Simulation summary

1. Th2S3-type titanium(III) oxide(1 0 0) surface (Pnma), O termination above Ti: r2SCAN+U vertical relaxation of surface oxygen (negative towards the centre of the slab) 0.65 Å
2. La5RuTe2 (Pbam), (100) surface, ending in La over La and Te: r2SCAN+rVV10 vertical relaxation of surface lanthanum (negative towards the centre of the slab) -0.04 Å
3. MgRh₆Al₅(1 0 0) surface (Immm), MgRh₆Al₅ termination above MgRh₆Al₅: r²SCAN vertical relaxation of surface magnesium (negative towards the centre of the slab) 0.27 Å, vertical relaxation of surface rhodium (negative towards the centre of the slab) -0.08 Å, vertical relaxation of surface aluminum (negative towards the centre of the slab) 0.00 Å
4. RhIr₅B₄(1 0 0) surface (C2/m), 2 Ir termination above B: r²SCAN vertical relaxation of surface iridium (negative towards the centre of the slab) -0.03 Å
5. half-Heusler ThPtSn(1 1 0) surface, ThPtSn termination above ThPtSn: r²SCAN vertical relaxation of surface thorium (negative towards the centre of the slab) -0.03 Å, vertical relaxation of surface platinum (negative towards the centre of the slab) -0.27 Å, vertical relaxation of surface tin (negative towards the centre of the slab) 0.12 Å
6. LaCeBr4 (P2/m), (10-1) surface, ending in half a plane of Br over half a plane of Ce, half a plane of Br and LaBr2: r2SCAN+rVV10 vertical relaxation of surface bromine (negative towards the centre of the slab) 0.19 Å
7. NiAs-type PtSb (P63/mmc), (10-10) surface, ending in Sb over 2 Pt: r²SCAN vertical relaxation of surface antimony (negative towards the centre of the slab) -0.16 Å
8. YZr₃N₄(2 0 1) surface (Cmmm), YZr₃N₄ termination above YZr₃N₄: r²SCAN vertical relaxation of surface nitrogen (negative towards the centre of the slab) 0.01 Å, vertical relaxation of surface zirconium (negative towards the centre of the slab) -0.15 Å, vertical relaxation of surface yttrium (negative towards the centre of the slab) 0.06 Å
9. WMoO4 (P-1), (001) surface, ending in O over O and Mo: r²SCAN vertical relaxation of surface oxygen (negative towards the centre of the slab) -0.12 Å
10. CsUZrTe₅(0 1 1) surface (Pmma), Te termination above U: r2SCAN+rVV10 vertical relaxation of surface tellurium (negative towards the centre of the slab) -0.01 Å
11. boron oxide-I(011̄1) surface, BO₂ termination above O: r²SCAN vertical relaxation of surface boron (negative towards the centre of the slab) -0.43 Å
12. ordered Mg₀.₇₅Zn₀.₂₅O(2 1 0) surface (P4̄3m), half a layer of Mg termination above 2 O: r²SCAN vertical relaxation of surface magnesium (negative towards the centre of the slab) -0.14 Å
13. Fe3Co (Cmcm), (110) surface, ending in FeCo over 2 Fe: r²SCAN vertical relaxation of surface cobalt (negative towards the centre of the slab) -0.14 Å, vertical relaxation of surface iron (negative towards the centre of the slab) -0.03 Å
14. YIrSi2 (Immm), (001) surface, ending in half a plane of Y over 2 Si: r²SCAN vertical relaxation of surface yttrium (negative towards the centre of the slab) -0.31 Å
15. NbRh₂(0 0 1) surface (Cmmm), half a layer of Nb₂Rh termination above 3 Rh: r²SCAN vertical relaxation of surface niobium (negative towards the centre of the slab) -0.31 Å, vertical relaxation of surface rhodium (negative towards the centre of the slab) -0.10 Å
16. nickel orthoborate kotoite(0 1 1) surface, O termination above NiO: r2SCAN+U vertical relaxation of surface oxygen (negative towards the centre of the slab) -0.12 Å
17. In₂SiS₃(1 0 0) surface (P1̄), In termination above S: r2SCAN+rVV10 vertical relaxation of surface indium (negative towards the centre of the slab) -0.39 Å
18. β-calcium pentafluoroaluminate(0 1 1) surface, half a layer of F termination above F: r²SCAN vertical relaxation of surface fluorine (negative towards the centre of the slab) -0.59 Å
19. Hf₆InN(32̄1̄2) surface (R3̄), Hf₆InN termination above Hf₆InN: r²SCAN vertical relaxation of surface nitrogen (negative towards the centre of the slab) 0.16 Å, vertical relaxation of surface indium (negative towards the centre of the slab) 0.03 Å
20. NbS₄(1 0 1̄) surface (C2/c), S termination above 2 S and S: r2SCAN+rVV10 vertical relaxation of surface sulfur (negative towards the centre of the slab) 0.06 Å
21. La₂Rh₆B(1 1 1) surface (Fm3̄m), LaRh₃ termination above B: r²SCAN vertical relaxation of surface lanthanum (negative towards the centre of the slab) 0.24 Å, vertical relaxation of surface rhodium (negative towards the centre of the slab) -0.13 Å
22. Rb2AgNbS4 (Fddd), (010) surface, ending in 2 S over Rb2AgNb: r2SCAN+rVV10 vertical relaxation of surface sulfur (negative towards the centre of the slab) -0.22 Å
23. BeSiP₂(1 0 1) surface (I4̄2d), half a layer of P termination above Be: r²SCAN vertical relaxation of surface phosphorus (negative towards the centre of the slab) -0.20 Å
24. W₂FeB₂(1 0 0) surface (P4/mbm), half a layer of Fe termination above B: r²SCAN vertical relaxation of surface iron (negative towards the centre of the slab) -0.06 Å
25. Yb2O2Se (P-3m1), (01-11) surface, ending in O over Yb: r²SCAN vertical relaxation of surface oxygen (negative towards the centre of the slab) -0.15 Å
26. YPdAu₂(0 0 1) surface (Pmmn), 2 Au termination above Pd: r²SCAN vertical relaxation of surface gold (negative towards the centre of the slab) -0.07 Å
27. strontium titanate(1 1 0) surface (P4mm), half a layer of O termination above SrTiO: r²SCAN vertical relaxation of surface oxygen (negative towards the centre of the slab) -0.34 Å
28. NbRhIr₂(1 1 1) surface (P4/mmm), NbRhIr₂ termination above NbRhIr₂: r²SCAN vertical relaxation of surface niobium (negative towards the centre of the slab) -0.09 Å, vertical relaxation of surface rhodium (negative towards the centre of the slab) -0.06 Å, vertical relaxation of surface iridium (negative towards the centre of the slab) -0.06 Å
29. Al₁₂Si(3 1 0) surface (Im3̄), Al termination above 2 Al, Al and 2 Al: r²SCAN vertical relaxation of surface aluminum (negative towards the centre of the slab) -0.24 Å
30. AlB2-type chromium diboride(0001) surface, half a layer of Cr termination above 2 B: r²SCAN vertical relaxation of surface chromium (negative towards the centre of the slab) -0.23 Å
31. ordered Cd₀.₅Zn₀.₅S(0 0 1) surface (P4̄m2), half a layer of Zn termination above S: r²SCAN vertical relaxation of surface zinc (negative towards the centre of the slab) -1.06 Å
32. spinel magnesium indium oxide(1 0 0) surface (Fd3̄m), half a layer of Mg termination above In₂O₄: r²SCAN vertical relaxation of surface magnesium (negative towards the centre of the slab) -1.04 Å